We ran r2SCAN+DMFT at 600 K with no U on the anions and a fixed double counting, paramagnetic, from the conductivity under 0.5 eV on CoNaAs (P4/nmm) (double counting: fixed, bands: r2scan, kelvin: 600, wavelength: 5000) and found that its plasma energy of the conductivity under 0.5 eV by DMFT is 3.40 eV.